{"compound": "KZnP", "space_group": "P6_3/mmc, #194", "system": "P vacancy migration, ion charge: -3, path: the easiest that leads in all three directions", "method": "r2SCAN on a learned potential's paths", "migration energy for three-dimensional diffusion [eV]": 3.15}